DFT results

potassium zirconium tantalum oxide K3ZrTa2O9 (P-3m1), neutral K-site vacancy (site 1 of 2), pure-element reservoirs, 45-atom supercell by MACE-MPA-0 (machine-learned potential) => defect formation energy 4.69 eV
In4P2NSb (P3m1) by PET-OMat-S (machine-learned potential) => lowest optical phonon at the zone centre (negative if imaginary) 28.60 cm⁻¹
Ni2FeV3(PO4)6 (P1) by r2SCAN+U => elastic constant (C11) 211 GPa, elastic constant (C12) 110 GPa, elastic constant (C13) 112 GPa, elastic constant (C22) 234 GPa, elastic constant (C23) 116 GPa, elastic constant (C33) 240 GPa
CuCdGe3As5 (P1), temperature: 300 by r2SCAN+rVV10 (remark: without scattering by electrons) => lattice thermal conductivity in its best direction at 300 K by the Boltzmann equation in r2SCAN 8.27 W/(m K), mean lattice thermal conductivity with one isotope of each element at 300 K by the Boltzmann equation in r2SCAN 8.06 W/(m K), lattice thermal conductivity along a at 300 K by the Boltzmann equation in r2SCAN 8.12 W/(m K), lattice thermal conductivity along b at 300 K by the Boltzmann equation in r2SCAN 7.92 W/(m K), lattice thermal conductivity along c at 300 K by the Boltzmann equation in r2SCAN 7.93 W/(m K)